[r²SCAN] Sc4AuAlC2 in P-6m2: d ln M/d ln V = 4.07, inverse volume compressibility = 99.5 GPa
[PET-MAD-S 1.6 (machine-learned potential)] Cu2HfSeS2 in P2_1/m: speed of sound (shear waves, polycrystal) = 1.980 km s⁻¹, Debye temperature from elastic constants = 241.6 K
[r²SCAN] Sc2FeSi2 in C2/m, Pb substituting for Si (3-fold site), 1 in 12: energy of substitution = 2.67 eV
[r²SCAN+rVV10] La4Bi2PN2 in C2/m: DOS at the Fermi level (SOC included) = 0.23 per eV per atom
[r²SCAN+rVV10 with HSE06 band edges] γ-Sr2GeSe4, Li(Sr) defect, at (0.25, 0.19, 0.45) on the 4b Wyckoff position (remark: further charges may be stable): PL band width W(300 K) for electron capture by the 0 state = 0.40 eV
[GGA-PBEsol] KMgPCl6 in P312: volume = 26.9 Å³/atom
[r²SCAN+rVV10] ML GaSe contacted by Ru (11-20) (remark: the sheet didn't stay whole): W_ad (unrelaxed) = 1.599 J/m2, interface distance d = 2.164 Å, contact work function = 4.462 eV, change in E_vac after adding the 2D layer = -0.145 eV
[r²SCAN] La4Mg3Fe2 in P2/m: PDOS(E_F) of lanthanum 5d orbitals per eV per atom of La = 1.04, PDOS(E_F) of lanthanum 4f orbitals per eV per atom of La = 0.11, PDOS(E_F) of iron 3d orbitals per eV per atom of Fe = 0.47
[r²SCAN] NaYP2O7 in P2_1: VB1–VB2 splitting = 0.00 eV
[r²SCAN with HSE06 band edges] SrGaTaO5 in C2/c, Va(Ga) defect (remark: further charges may be stable): zero-phonon line for electron capture in charge state +1 = 3.41 eV, Franck-Condon shift d_FC for capture of an electron by a center of charge +1 = 1.47 eV, mean phonon energy ħω for electron capture at q = +1 = 78 meV, classical activation energy for non-radiative electron capture by a centre of charge +1 = 0.64 eV, PL band maximum ħω_max for radiative capture of a CBM electron in charge state +1 = 1.94 eV, PL band width W(300 K) for electron capture by the +1 state = 0.84 eV
[r²SCAN] NaLi2F3 in Immm (remark: doubtful): directional harmonic mean hole mass ⟨1/m_h*⟩⁻¹ = 2.398 m_e
[HSE] amorphous Sc2O3, interstitial Ag (remark: this method missed its lab check; a learned potential made the glass; often inside a band): site-to-site standard deviation of the vertical transition level (+2 → +3) relative to the valence band maximum = 0.28 eV